Calculated properties

With r2SCAN meta-GGA, we obtain for Ga<sub>4</sub>SnO<sub>7</sub> in Pmn2<sub>1</sub>, #31 (remark: signs depend on the cell's orientation) a Pockels coefficient (r42) of -2.34 pm/V, a Pockels coefficient (r51) of -1.98 pm/V, a Pockels coefficient (r13) of -1.46 pm/V, a Pockels coefficient (r23) of -1.31 pm/V and a Pockels coefficient (r33) of -0.90 pm/V.
Calculations on Ca<sub>2</sub>PtGe<sub>3</sub> in P6/mmm, #191 with r2SCAN meta-GGA yield a states at Fermi level with spin-orbit coupling of 0.24 per eV per atom.